Calculated properties

ordered Mg₀.₂₅Zn₀.₇₅O in #47 by RPA@r2SCAN (remark: doubtful: it includes the strain energy of another functional's geometry) → formation energy -2.0 eV/atom
BaAuCu₂ in #166 by r2SCAN+rVV10 → formation energy -0.2 eV/atom
Sr₃Al₂Si₃ in #63 by r²SCAN → formation energy -0.4 eV/atom
Y₄AlSi₃ in #25 by r²SCAN → formation energy -0.8 eV/atom